Calculated properties

At the DFT-HSE06 level, β-distrontium silicate (P2_1/c) shows a minimum direct CB1–CB2 splitting near the CBM (HSE06, up to 5 eV) of 1.03 eV.